Calculated properties

With PET-OMat-S (machine-learned potential), we obtain for LiNbO2 in P63/mmc a unit cell volume (8 atoms) of 78.83 Å³.
Calculations on CuAu-ordered InGaSb2 with DFT-PBE yield a unit cell volume (4 atoms) of 133.0 Å³.
With DFT-PBEsol, we obtain for orthorhombic TiFePb in #63 a cell volume of 192.8 Å³ and a number of formula units Z of 4.
Calculations on cubic CsPN2 in #227 with DFT-HSE06 yield a conventional cell volume of 435.7 Å³ and a number of atoms in the cell of 32.
Calculations on orthorhombic Rh5Al3 in #65 with DFT-r2SCAN yield a volume of the conventional unit cell (16 atoms) of 216.5 Å³.
With r2SCAN+D3(BJ)-ATM, we obtain for monoclinic NbTe2 in #8 a volume of the conventional unit cell of 163.0 Å³ and a number of formula units Z of 2.
With DFT-r2SCAN, we obtain for Ag3BO3-II a cell volume (hexagonal axes, 42 atoms) of 604.0 Å³.
With DFT-r2SCAN, we obtain for tetragonal Au3Zn in #140 a unit cell volume of 267.4 Å³, a number of formula units Z of 4 and a volume per atom of 16.71 Å³.
Calculations on monoclinic CaBi2TeSe3 in #12 with DFT-r2SCAN yield a cell volume V of 884.8 Å³ and a number of atoms in the cell of 28.
Calculations on monoclinic CdZn3Se4 in #8 with DFT (LDA) yield a volume of the conventional unit cell of 364.9 Å³, a number of formula units Z of 2 and a volume per atom of 22.81 Å³.
Calculations on CsInF3 in R-3 with N12 yield a volume of the unit cell (hexagonal axes, 30 atoms) of 620.4 Å³.
Calculations on Au2SbAsS4 in P1 with DFT-PBEsol yield a cell volume (Z = 1) of 194.4 Å³.
Calculations on orthorhombic AgCu3Ni2Al2 in #25 with SevenNet-l3i5 (machine-learned potential) yield a unit cell volume of 102.6 Å³ and a number of atoms in the cell of 8.
With r2SCAN+rVV10, we obtain for orthorhombic LaCo2As2 in #69 a unit-cell volume of 340.1 Å³, a number of formula units Z of 4 and a volume per atom of 17.00 Å³.
Calculations on tetragonal CrSeO6 in #123 with LAK yield a cell volume V (Z = 1) of 92.66 Å³.
With DFT-r2SCAN, we obtain for rhombohedral La3Pt2 in #148 a volume of the conventional unit cell (hexagonal axes) of 1258 Å³ and a number of atoms in the cell of 45.
With r2SCAN+rVV10, we obtain for monoclinic TiSTe in #12 a unit cell volume (12 atoms) of 294.0 Å³ and a volume per atom of 24.50 Å³.
Calculations on orthorhombic Sr2Cu2O5 in #55 with PET-OMAD-S (machine-learned potential) yield a volume of the conventional unit cell of 218.1 Å³ and a number of atoms in the cell of 18.
Calculations on alpha-MnS in Fm-3m with DFT-r2SCAN yield a volume of the unit cell (Z = 4) of 138.0 Å³.
With HSE03+SOC, we obtain for tetragonal Ti2MoNi in #123 a unit cell volume (4 atoms) of 58.28 Å³.
Calculations on orthorhombic BaAu2SnTe4 in #23 with DFT-PBEsol yield a volume of the unit cell (Z = 2) of 524.7 Å³ and a volume per atom of 32.79 Å³.
With WC, we obtain for tetragonal Y2AsO2 in #139 a unit cell volume of 178.2 Å³ and a number of formula units Z of 2.
Calculations on triclinic PdPt3Si4 in #2 with SevenNet-0 (machine-learned potential) yield a unit cell volume of 245.1 Å³ and a number of formula units Z of 2.
Calculations on rhombohedral YCu3S3 in #148 with DFT-r2SCAN yield a cell volume (hexagonal axes) of 733.7 Å³ and a number of atoms in the cell of 42.
With PET-MAD-S 1.6 (machine-learned potential), we obtain for orthorhombic GaAlB2P4 in #38 a cell volume of 250.8 Å³ and a number of formula units Z of 2.
Calculations on Zr3AlC2 MAX phase in P63/mmc with SevenNet-l3i5 (machine-learned potential) yield a volume of the unit cell of 193.2 Å³ and a number of atoms in the cell of 12.
With DFT-PBEsol, we obtain for LuNi2 Laves phase a volume of the unit cell (24 atoms) of 337.9 Å³.
With DFT-r2SCAN, we obtain for V2CuAl in I4/mmm a cell volume of 107.5 Å³ and a number of atoms in the cell of 8.
With DFT-r2SCAN, we obtain for orthorhombic Hf3In2Ga in #57 a conventional cell volume (Z = 4) of 493.9 Å³.
Calculations on defect chalcopyrite CdGa2Te4 in #82 with DFT-PBEsol yield a unit cell volume of 438.0 Å³, a number of atoms in the cell of 14 and a volume per atom of 31.28 Å³.
Calculations on Nb5As2P3 in P-6m2 with DFT-PBEsol yield a volume of the conventional unit cell of 161.9 Å³ and a number of atoms in the cell of 10.
With MACE-MPA-0 (machine-learned potential), we obtain for Mn3GaN in P4/mmm (remark: not the ground state) a unit cell volume (Z = 1) of 55.01 Å³.